Computed values

compound  space group  functional  cell volume [Å³]  number of atoms in the cell
B2 CoAl  Pm-3m  r2SCAN  22.65  2